DFT results

Q: What does Stillinger-Weber (force field) give for cadmium mercury selenide (Cd₃Hg₂Se₅) [I4̄m2, #119]?
A: The unit-cell volume is 557.4 Å³, the number of formula units Z is 2 and the volume per atom is 27.87 Å³.

Q: What does MACE-MPA-0 (machine-learned potential) give for intermetallic Sc₂TiCo₃ [P2/m, #10]?
A: The unit-cell volume (6 atoms) is 87.09 Å³ and the volume per atom is 14.51 Å³.

Task: estimate the HSE result for anti-Ruddlesden-Popper Ca4Sb2O [I4/mmm].
Answer: conventional cell volume 359.0 Å³, number of formula units Z 2 and volume per atom 25.64 Å³

Q: What does r²SCAN give for intermetallic Cs₃LiSn₄ [Cmcm, #63]?
A: The unit cell volume is 1329 Å³ and the number of atoms in the cell is 32.

Task: estimate the r2SCAN+rVV10 result for cadmium tin oxide (CdSn₅O₆) [Cm, #8].
Answer: unit cell volume 405.0 Å³, number of atoms in the cell 24 and volume per atom 16.87 Å³

Task: estimate the SevenNet-l3i5 (machine-learned potential) result for strontium ruthenium oxide (SrRu₂O₆) [P3̄1m, #162].
Answer: cell volume V (Z = 1) 126.5 Å³

Q: What does r2SCAN+rVV10 give for copper cadmium chloride (Cu₂CdCl₄) [I4̄, #82]?
A: The volume of the conventional unit cell (14 atoms) is 314.3 Å³.

Q: What does r²SCAN give for F₄ORb₂Tc [Cmcm, #63]?
A: The unit cell volume is 603.5 Å³, the number of formula units Z is 4 and the volume per atom is 18.86 Å³.

Task: estimate the r2SCANh result for potassium nickel oxide (KNi₂O₄) [P2₁/m, #11].
Answer: unit cell volume 172.3 Å³ and number of atoms in the cell 14

Q: What does GGA-PBEsol give for barium strontium titanium oxide (BaSr₃Ti₄O₁₂) [Amm2, #38]?
A: The volume of the conventional unit cell is 482.0 Å³ and the number of formula units Z is 2.

Task: estimate the CHGNet 0.3.0 (machine-learned potential) result for cubic monostrontium ruthenate [Pm3̄m, #221].
Answer: volume of the unit cell 63.23 Å³, number of atoms in the cell 5 and volume per atom 12.65 Å³

Task: estimate the HSE result for magnesium yttrium silicide (Mg₂YSi₂) [P4/mmm, #123].
Answer: volume of the conventional unit cell 100.4 Å³ and number of formula units Z 1